First-principles data

At the r²SCAN level, Pt<sub>2</sub>Mg<sub>4</sub>LaSr (Amm2, No. 38) shows a mean Bader charge (Sr) of 1.26 e, a mean Bader charge (La) of 1.23 e, a mean Bader charge (Mg) of 1.04 e and a mean Bader charge (Pt) of -3.32 e. According to r²SCAN, CuSnF5 (C2/c) has a mean Bader charge (Cu) of 0.96 e, a mean Bader charge (Sn) of 2.77 e and a mean Bader charge (F) of -0.75 e. According to r²SCAN, Nb6RhSn (Pm-3) has a mean Bader charge (Nb) of 0.45 e, a mean Bader charge (Rh) of -1.65 e and a mean Bader charge (Sn) of -1.04 e. At the r²SCAN level, SnPtRh<sub>2</sub>Sc<sub>4</sub> (R-3m, No. 166) shows a mean Bader charge (Sc) of 1.57 e, a mean Bader charge (Rh) of -1.57 e, a mean Bader charge (Pt) of -2.01 e and a mean Bader charge (Sn) of -1.14 e. At the r2SCAN+rVV10 level, C9H10ClNO2 (P-1) shows a mean Bader charge (C) of 0.17 e, a mean Bader charge (H) of 0.30 e, a mean Bader charge (O) of -1.24 e, a mean Bader charge (N) of -1.35 e and a mean Bader charge (Cl) of -0.76 e. At the r2SCAN+rVV10 level, Sb<sub>2</sub>Si<sub>3</sub>O<sub>9</sub> (P6<sub>3</sub>/m, No. 176) shows a mean Bader charge (Sb) of 2.11 e, a mean Bader charge (Si) of 3.34 e and a mean Bader charge (O) of -1.58 e. At the r²SCAN level, AlMn<sub>4</sub>Hf (F-43m, No. 216) shows a mean Bader charge (Hf) of 1.29 e, a mean Bader charge (Mn) of -0.44 e and a mean Bader charge (Al) of 0.48 e. At the r²SCAN level, Rh<sub>2</sub>LaP<sub>2</sub> (P4/nmm, No. 129) shows a mean Bader charge (La) of 1.59 e, a mean Bader charge (Rh) of -0.36 e and a mean Bader charge (P) of -0.44 e. According to r²SCAN, AgIrBa<sub>2</sub>C (P4/mmm, No. 123) has a mean Bader charge (Ba) of 1.29 e, a mean Bader charge (Ir) of -0.60 e, a mean Bader charge (Ag) of -0.82 e and a mean Bader charge (C) of -1.15 e. According to r2SCAN+rVV10, C16H14N2OS (P21) has a mean Bader charge (C) of 0.18 e, a mean Bader charge (H) of 0.06 e, a mean Bader charge (O) of -1.20 e, a mean Bader charge (N) of -1.26 e and a mean Bader charge (S) of 0.12 e. According to r²SCAN, RhY<sub>4</sub>Se<sub>2</sub>S (P2/m, No. 10) has a mean Bader charge (Y) of 1.74 e, a mean Bader charge (Rh) of -2.30 e, a mean Bader charge (Se) of -1.51 e and a mean Bader charge (S) of -1.64 e. According to r²SCAN, Rh<sub>3</sub>NiMn (Pnma, No. 62) has a mean Bader charge (Mn) of 0.88 e, a mean Bader charge (Ni) of 0.13 e and a mean Bader charge (Rh) of -0.34 e. At the r²SCAN level, Pd<sub>3</sub>CoLa<sub>4</sub> (Pmm2, No. 25) shows a mean Bader charge (La) of 1.28 e, a mean Bader charge (Co) of -1.12 e and a mean Bader charge (Pd) of -1.34 e. At the r²SCAN level, BaNiIn4 (Pmma) shows a mean Bader charge (Ba) of 1.20 e, a mean Bader charge (Ni) of -0.59 e and a mean Bader charge (In) of -0.15 e. According to r2SCAN+U, Cr<sub>2</sub>FeBaO<sub>8</sub> (C2/m, No. 12) has a mean Bader charge (Ba) of 1.70 e, a mean Bader charge (Fe) of 1.69 e, a mean Bader charge (Cr) of 2.19 e and a mean Bader charge (O) of -0.97 e. At the r²SCAN level, Cu<sub>3</sub>Ni<sub>2</sub>Sr (Cmcm, No. 63) shows a mean Bader charge (Sr) of 1.36 e, a mean Bader charge (Ni) of -0.31 e and a mean Bader charge (Cu) of -0.25 e.